Computed values

formula  symmetry  case  method  remark  result  measured
Ti5Co4Pt  P4/mmm  -  r²SCAN  metallic, and in good metals electrons carry most of the heat  K/G 2.52; compressional wave velocity 5.64 km/s; transverse speed of sound 2.87 km/s; average sound velocity 3.22 km/s; Debye temperature θ$_{D}$ 399 K; amorphous limit of the lattice thermal conductivity 1.1 W m⁻¹ K⁻¹  -
YScAs$_{2}$O$_{8}$  I$\bar{4}$m2  -  r²SCAN shifted to the HSE06 gap  -  direct absorption onset at α = 1 μm⁻¹ 6.33 eV; calculated optical absorption onset relative to E$_{g}$ 0.39 eV; direct absorption onset at α = 10 μm⁻¹ 6.69 eV; α$_{dir}$(589 nm) 0.00 per μm; limiting efficiency of a 0.5-micrometre-thick solar cell based on the direct absorption spectrum 0.0 %  -
SnSi3C  Imm2  (010) surface, 5.6 Å film  HSE06  -  mean density of states in a window of roughly ±0.2 eV centred on E$_{F}$ 0.250 states/eV per atom  -
BeMgO$_{2}$(010) surface  Pna2$_{1}$  outermost layer O, subsurface MgBe  r²SCAN  -  outward relaxation of surface O atoms relative to the slab center -0.07 Å  -
amorphous AlN  -  interstitial Ti  HSE06  this method failed its lab check in oxides; a learned potential made the glass  site-to-site standard deviation of the ε(+3/+2) transition level relative to the valence band maximum 0.35 eV; site-to-site standard deviation of the ε(+2/+1) transition level relative to the valence band maximum 0.41 eV; site-to-site standard deviation of the ε(+1/0) transition level relative to the valence band maximum 0.29 eV; site-to-site standard deviation of the ε(+2/0) transition level relative to the valence band maximum 0.25 eV  -
glaserite-type V$_{2}$YbK$_{3}$O$_{8}$  -  -  r²SCAN  -  nearest-neighbour bond length d(V–O) 1.64 Å; nearest-neighbour bond length d(Yb–O) 2.21 Å; nearest-neighbour bond length d(K–O) 2.55 Å  -
Zn$_{3}$Pd$_{12}$Cr  P4/mmm  -  PBEsol+DMFT  -  largest long-lived d-shell local moment in the paramagnetic state 4.115 μB; largest instantaneous d-shell magnetic moment 4.234 μB  -
a-Zr–Al–O (18.2 at.% Zr, 18.2 at.% Al and 63.6 at.% O)  -  tin replacing aluminum (SnAl), averaged over sites  HSE06  this method failed its lab check; a learned potential made the glass  effective Hubbard U in charge state 0 -0.78 eV  -
W$_{1-x}$Mo$_{x}$ (x = 0.25)  Im$\bar{3}$m  statistically disordered mixed crystal  r²SCAN  -  volume 15.8 Å3/atom  -
Rh  Fm$\bar{3}$m  -  r²SCAN+rVV10  -  unit-cell edge length a 3.788 Å  a = 3.8 Å (fcc, 298 K)
Nb$_{25}$Ba$_{4}$O$_{40}$  P2/m  -  r²SCAN  -  barium 5d density of states at the Fermi energy per eV per barium atom 0.021; niobium 4d density of states at the Fermi energy per eV per niobium atom 0.37; oxygen 2p density of states at the Fermi energy per eV per oxygen atom 0.050  -
Cu$_{3}$Mg$_{2}$Ca  P6$_{3}$/mmc  -  r²SCAN  -  optical dielectric constant (real part, 633 nm) -16; imaginary dielectric function ε$_{2}$(633 nm) 8.7  -
Fe7GaAl4  P-3m1  (10-10) surface, 10.5 Å film  LDA  doubtful: it includes the strain energy of another functional's geometry  E$_{surf}$ 2.73 J m⁻²  -
AgCu2PS4  I-42m  holes  r²SCAN + SOC  -  S at carrier concentration 1e+18 cm⁻³ and T = 900 K 828 μV K⁻¹; S at carrier concentration 1e+19 cm⁻³ and T = 900 K 630 μV K⁻¹; S at carrier concentration 1e+20 cm⁻³ and T = 900 K 432 μV K⁻¹; S at carrier concentration 1e+21 cm⁻³ and T = 900 K 235 μV K⁻¹  -
Pt$_{2}$NiCr  I4/mmm  -  r²SCAN  -  density of states at the Fermi energy 0.94 per eV per atom  -
BeCd$_{3}$O$_{4}$  Pmn2$_{1}$  -  r²SCAN  signs depend on the cell's orientation  r33 (ionic) 0.12 pm/V; r13 (ionic) 0.68 pm/V; r51 (ionic) 0.29 pm/V; r42 (ionic) 0.60 pm/V; r23 (ionic) 0.40 pm/V  -